| crystal | symmetry | system | method | remark | result |
|---|---|---|---|---|---|
| Cs2GeCl5Br | I4mm | +1.6% uniaxial strain along [110], other dimensions held | hybrid DFT (HSE06) | - | minimum optical phonon frequency ω_min at the Γ point (imaginary modes negative) 37.19 1/cm |
| NbCoMo4 intermetallic | Cmm2 | - | DFT (PBEsol) | - | minimum optical phonon frequency ω_min at the Γ point (imaginary modes negative) -53.85 1/cm |
| Ir2Cu5 intermetallic | C2/m | - | DFT (PBEsol) | - | minimum optical phonon frequency ω_min at the Γ point (imaginary modes negative) 99.72 1/cm |
| tetrataenite (FeNi) | - | +1% biaxial strain in the (110) plane | DFT (r2SCAN) | - | minimum optical phonon frequency ω_min at the Γ point (imaginary modes negative) 203.5 1/cm |
| LaNiO4 (lanthanum nickel oxide) | P-1 | +2% uniaxial strain along [001] | PET-OMat-S (machine-learned potential) | - | minimum optical phonon frequency ω_min at the Γ point (imaginary modes negative) 98.07 1/cm |
| Te (tellurium) | P3121 | - | DFT (LDA) | - | minimum optical phonon frequency ω_min at the Γ point (imaginary modes negative) 78.20 1/cm |
| LaFe2Ga2 intermetallic | I4/mmm | - | DFT (r2SCAN) | - | minimum optical phonon frequency ω_min at the Γ point (imaginary modes negative) 74.10 1/cm |
| WTa2CN2 | Pm | - | DFT (PBEsol) | - | minimum optical phonon frequency ω_min at the Γ point (imaginary modes negative) 133.7 1/cm; λ 0.171; electron mean free path at 300 K 19.99 nm |
| Y2Zn6Sn intermetallic | P-3m1 | - | PET-MAD-S 1.6 (machine-learned potential) | - | minimum optical phonon frequency ω_min at the Γ point (imaginary modes negative) 82.87 1/cm |
| TiAlC2 (titanium aluminum carbide) | P4/mmm | on the lattice of HfAlC2 | DFT (LDA) | - | minimum optical phonon frequency ω_min at the Γ point (imaginary modes negative) 132.9 1/cm |
| RuSn2 | I4/mcm | - | PET-OMat-S (machine-learned potential) | - | minimum optical phonon frequency ω_min at the Γ point (imaginary modes negative) 80.58 1/cm |
| Pt2Pd2Zn | Immm | - | PET-OMat-S (machine-learned potential) | - | minimum optical phonon frequency ω_min at the Γ point (imaginary modes negative) 56.03 1/cm |
| scheelite-type lutetium orthovanadate | - | +0.5% biaxial strain in the (110) plane | DFT (r2SCAN) | - | minimum optical phonon frequency ω_min at the Γ point (imaginary modes negative) 111.4 1/cm; average ε∞ 4.826; directionally averaged long-wavelength refractive index 2.197 |
| PtNi2Pb intermetallic | I-4m2 | - | MACE-MPA-0 (machine-learned potential) | - | minimum optical phonon frequency ω_min at the Γ point (imaginary modes negative) 86.89 1/cm |
| CdSiCl6 | R-3 | - | PET-MAD-S 1.6 (machine-learned potential) | - | minimum optical phonon frequency ω_min at the Γ point (imaginary modes negative) 69.10 1/cm |
| Be2CdZn2Te5 | I-4m2 | - | r2SCAN+D4 | - | minimum optical phonon frequency ω_min at the Γ point (imaginary modes negative) 33.44 1/cm; average ε∞ 7.442; directionally averaged long-wavelength refractive index 2.728 |
| Cu2BeBrCl3 | Cm | -0.8% biaxial strain in the (010) plane | DFT (PBEsol) | - | minimum optical phonon frequency ω_min at the Γ point (imaginary modes negative) 55.37 1/cm |
| MgCd2HgTe4 (magnesium cadmium mercury telluride) | P-42m | at 2 GPa | SG4 | - | minimum optical phonon frequency ω_min at the Γ point (imaginary modes negative) 11.99 1/cm |
| Ta3Sb (tantalum antimonide) | Pm-3n | - | DFT (PBEsol) | - | minimum optical phonon frequency ω_min at the Γ point (imaginary modes negative) 88.90 1/cm |
| NbInO2 | R-3m | - | vdW-DF-C09 | - | minimum optical phonon frequency ω_min at the Γ point (imaginary modes negative) 34.59 1/cm |
| L21 AlFeCo2 | - | -3% biaxial strain in the (001) plane, other dimensions held | DFT (PBEsol) | - | minimum optical phonon frequency ω_min at the Γ point (imaginary modes negative) 272.2 1/cm |
| Zr2Co2Ag | Immm | -1.5% biaxial strain in the (001) plane | EAM (force field) | doubtful: it relaxed to a cell whose proportions differ from the given one's by over 8% | minimum optical phonon frequency ω_min at the Γ point (imaginary modes negative) 35.27 1/cm |
| Bi2SiO5 | Cmc21 | - | DFT (r2SCAN) | - | minimum optical phonon frequency ω_min at the Γ point (imaginary modes negative) 55.51 1/cm; average ε∞ 4.551; directionally averaged long-wavelength refractive index 2.133 |
| IrCuZnAl intermetallic | I-4m2 | on the lattice of IrCuZnGa | DFT (r2SCAN) | - | minimum optical phonon frequency ω_min at the Γ point (imaginary modes negative) 100.9 1/cm |
| W3SiGe5 | C2 | +5.4% shear strain between [001] and [010] | SG4 | - | minimum optical phonon frequency ω_min at the Γ point (imaginary modes negative) 111.3 1/cm |
| AlGaO2Cl2 | Pmm2 | - | HSE06+D3 | - | minimum optical phonon frequency ω_min at the Γ point (imaginary modes negative) 113.6 1/cm |
| Ba2Sr2Ag | P4/mmm | - | DFT (PBEsol) | - | minimum optical phonon frequency ω_min at the Γ point (imaginary modes negative) 33.02 1/cm; phonon-induced electrical resistivity parallel to the basal plane at 300 K 53.03 μΩ·cm; phonon-limited electrical resistivity ρc at 300 K 56.80 μΩ·cm; λ 0.248; electron mean free path at 300 K 6.660 nm |
| Cu3Au-type Pt3Mn | - | +2% biaxial strain in the (111) plane | DFT (PBEsol) | - | minimum optical phonon frequency ω_min at the Γ point (imaginary modes negative) 112.5 1/cm |
| Bi3Sb2Te | P-3m1 | - | DFT (PBEsol) | - | minimum optical phonon frequency ω_min at the Γ point (imaginary modes negative) 40.35 1/cm |
| TiBC | P63/mmc | - | PET-OMat-S (machine-learned potential) | - | minimum optical phonon frequency ω_min at the Γ point (imaginary modes negative) 164.8 1/cm |
| Cu2Ga3 | P-3m1 | +2.25% uniaxial strain along [0001], other dimensions held | DFT (r2SCAN) | - | minimum optical phonon frequency ω_min at the Γ point (imaginary modes negative) 82.35 1/cm |
| CdZn7Se2Te6 | Pmm2 | +1.6% biaxial strain in the (010) plane, other dimensions held | DFT (PBEsol) | - | minimum optical phonon frequency ω_min at the Γ point (imaginary modes negative) 32.90 1/cm |